Computed values

## NaPt4In4 in R-3m
DFT-r2SCAN results
magnetic moment: 0.00 μB/formula unit

## AgCoRuF6 in P-31c, no. 163
r2SCAN+U results
magnetic moment: 0.00 μB/formula unit

## KNd12Co12Si12 in Cmmm, no. 65
r2SCAN+rVV10 results
remark: 4f moments left out
magnetic moment: 0.00 μB/formula unit

## CaSc2O3F in Cmcm, no. 63
DFT-PBEsol results
magnetic moment: 0.00 μB/formula unit

## Co4PtNi in P-6m2
MS-B86bl results
remark: another spin order may be lower
magnetic moment: 8.23 μB/formula unit

## LiCa4In3 in R-3m, no. 166
DFT-r2SCAN results
magnetic moment: 0.00 μB/formula unit

## MnReB8 in P2/m
SCAN results
remark: another spin order may be lower
magnetic moment: 0.83 μB/formula unit

## PdTaNbS6 in Cm
rev-vdW-DF2 results
magnetic moment: 0.00 μB/formula unit